DFT results

[r2SCAN meta-GGA] SrCaZnP2 [Cmc2_1], self-trapped hole (STH) (remark: no self-trapped carrier was found): EST = 0.00 eV
[r2SCAN meta-GGA] Zn4Se3S [P-43m], self-trapped electron (remark: no self-trapped carrier was found): EST = 0.00 eV
[r2SCAN+rVV10] MgHg3Se4 [P-43m], self-trapped hole (STH) (remark: no self-trapped carrier was found): EST = 0.00 eV
[r2SCAN meta-GGA] calcium indium oxide (CaIn2O4) [Fd-3m], self-trapped hole (STH): EST = 0.28 eV, level energy relative to the VBM (E − E_VBM) = 1.11 eV, distortion energy E_dist = 0.83 eV
[r2SCAN meta-GGA] neodymium oxide chloride (NdOCl) [P4/nmm], small electron polaron (remark: no self-trapped carrier was found): EST = 0.00 eV
[r2SCAN meta-GGA] Sr3Sc2O6 [I4/mmm], small electron polaron: EST = 0.25 eV, level position below the CBM = 1.09 eV, distortion energy E_dist = 0.84 eV
[r2SCAN meta-GGA] LiB13C2 [Imma], self-trapped hole (STH) (remark: no self-trapped carrier was found): EST = 0.00 eV
[r2SCAN meta-GGA] Mg6ZrO8 [Fm-3m], small electron polaron (remark: The perfect crystal gains by a distortion that a defect or a carrier set off in another calculation, so it is probably unstable at 0 K, and these numbers are for the undistorted form): EST = 0.56 eV, level position below the CBM = 1.79 eV, distortion energy E_dist = 1.23 eV
[r2SCAN meta-GGA] Zr2ON2 [P1], self-trapped hole (STH) (remark: no self-trapped carrier was found): EST = 0.00 eV
[r2SCAN meta-GGA] zinc orthosilicate-III [Pnma], self-trapped hole (STH): EST = 0.57 eV, level energy relative to the VBM (E − E_VBM) = 1.87 eV, distortion energy E_dist = 1.30 eV
[r2SCAN meta-GGA] SrAgP [P6_3/mmc], self-trapped hole (STH) (remark: no self-trapped carrier was found): EST = 0.00 eV
[r2SCAN+rVV10] Au3NbTe4 [P-43m], small electron polaron (remark: no self-trapped carrier was found): EST = 0.00 eV
[r2SCAN+rVV10] CdZnTe2 [P3m1], small electron polaron (remark: no self-trapped carrier was found): EST = 0.00 eV
[r2SCAN meta-GGA] CaCu2S2 [P-3m1], self-trapped hole (remark: no self-trapped carrier was found): EST = 0.00 eV
[r2SCAN meta-GGA] Th2S5 [Pbcn], self-trapped electron (remark: no self-trapped carrier was found): EST = 0.00 eV